Computed values

Task: estimate the GGA-PBEsol result for Hg2SeTe (space group R3m).
Answer: volume of the conventional unit cell (hexagonal axes) 381.5 Å³, number of formula units Z 3 and volume per atom 31.79 Å³

Task: estimate the EAM (force field) result for WCuAl$_4$ (space group Cmme) (remark: doubtful: it relaxed to a cell whose proportions differ from the given one's by over 8%).
Answer: volume of the conventional unit cell 430.3 Å³ and number of atoms in the cell 24